MgTa2O6 [#31], P replacing O (site 4 of 4), 1 out of 24
functional: SevenNet-l3i5 (machine-learned potential)
substitution energy: 6.5 eV

AgCu2Sn [P-6m2], Cd substituting for Sn, 1 in 8
functional: PBEsol
substitution energy: 0.5 eV

GeSe, Te replacing Se in a sheet, 1 out of 18
functional: PET-OMat-S (machine-learned potential)
substitution energy: 0.4 eV

TaTe4 [#15], Bi replacing Ta, 1 out of 6
functional: r2SCAN
remark: doubtful: it includes the strain energy of another functional's geometry
substitution energy: 2.1 eV

Rb2BrI [P4/mmm], S substituting for I, 1 in 8
functional: PW91
substitution energy: 2.7 eV

Zn3In2Te6 [#156], Ge replacing In (4-fold site), 1 out of 6
functional: PET-OMat-S (machine-learned potential)
remark: doubtful: it includes the strain energy of another functional's geometry
substitution energy: 0.9 eV

cubic SrF2, O replacing F, 1 out of 16
functional: SevenNet-l3i5 (machine-learned potential)
substitution energy: 4.6 eV

rutile GeO2, Ga replacing Ge, 1 out of 8
functional: LDA
substitution energy: 1.4 eV